{"formula": "TaNb₂N₃", "sg": "Pmn2₁, orthorhombic", "xc": "DFT (PBE)", "unit-cell volume [Å³]": 131.2, "number of atoms in the cell": 12}
{"formula": "BaHBr2", "sg": "P2/m", "xc": "DFT (r2SCAN)", "unit-cell volume [Å³]": 233.3, "number of atoms in the cell": 8}
{"formula": "KZn₂PS", "sg": "I4mm, tetragonal", "xc": "DFT (r2SCAN)", "unit-cell volume (Z = 2) [Å³]": 217.5}
{"formula": "ordered Mo₀.₅W₀.₅S₁.₅Se₀.₅", "sg": "P3m1, trigonal", "xc": "PBE+D3(BJ)", "unit-cell volume [Å³]": 107.6, "number of atoms in the cell": 6}